Calculated properties

SrLaPd2 (P21/m, monoclinic)
functional: r2SCAN meta-GGA
ΔE_hull: 0.0 meV/atom
E_coh: 4.23 eV per atom
D(EF): 0.61 per eV per atom
bare linear specific-heat coefficient γb: 5.72 mJ/(mol K²)
calculated density: 6.86 g/cm³

Ca2IrPtSn4 (Amm2, orthorhombic)
functional: r2SCAN meta-GGA
ΔE_hull: 1 meV/atom
E_coh: 4.45 eV per atom
D(EF): 0.35 per eV per atom
bare linear specific-heat coefficient γb: 6.48 mJ/(mol K²)
calculated density: 8.65 g/cm³
energy of formation including the spin-orbit interaction: -0.688 eV per atom

KPt5 (P6/mmm, hexagonal)
functional: r2SCAN meta-GGA
ΔE_hull: 32 meV/atom
E_coh: 5.00 eV per atom
D(EF): 0.79 per eV per atom
bare linear specific-heat coefficient γb: 11.22 mJ/(mol K²)
calculated density: 15.09 g/cm³
energy of formation including the spin-orbit interaction: -0.105 eV per atom

SrCaCuGe2Si (Fmmm, orthorhombic)
functional: r2SCAN meta-GGA
ΔE_hull: 8 meV/atom
E_coh: 3.96 eV per atom
D(EF): 0.16 per eV per atom
bare linear specific-heat coefficient γb: 2.28 mJ/(mol K²)
calculated density: 4.54 g/cm³

W2Fe3P (P63/mmc, hexagonal)
functional: r2SCAN meta-GGA
ΔE_hull: 71 meV/atom
E_coh: 5.66 eV per atom
D(EF): 0.40 per eV per atom
bare linear specific-heat coefficient γb: 5.64 mJ/(mol K²)
calculated density: 12.59 g/cm³
energy of formation including the spin-orbit interaction: -0.095 eV per atom

Sc3Ti2TaN6 (C2/m)
functional: r2SCAN meta-GGA
ΔE_hull: 35 meV/atom
E_coh: 6.81 eV per atom
D(EF): 0.33 per eV per atom
bare linear specific-heat coefficient γb: 9.4 mJ/(mol K²)
calculated density: 6.54 g/cm³
energy of formation including the spin-orbit interaction: -1.965 eV per atom

Ac4AuS7 (C2/m, monoclinic)
functional: r2SCAN+rVV10
ΔE_hull: 62 meV/atom
E_coh: 5.50 eV per atom
D(EF): 0.03 per eV per atom
bare linear specific-heat coefficient γb: 1.0 mJ/(mol K²)
calculated density: 6.80 g/cm³
energy of formation including the spin-orbit interaction: -2.101 eV per atom

Ti3Ir2PdGaAl2 (Amm2, orthorhombic)
functional: r2SCAN meta-GGA
ΔE_hull: 29 meV/atom
E_coh: 5.58 eV per atom
D(EF): 0.23 per eV per atom
bare linear specific-heat coefficient γb: 4.77 mJ/(mol K²)
calculated density: 9.20 g/cm³
energy of formation including the spin-orbit interaction: -0.863 eV per atom